Computed values

r²SCAN gives Y3Cu4Sn4 (space group Immm) an atomic volume of 21 Å³/atom.